| compound | space group | functional | calculated E_g (G0W0, no excitonic correction) [eV] |
|---|---|---|---|
| RbK(IO3)2 | R3, no. 146 | G0W0 from r2SCAN, before the exciton | 6.99 |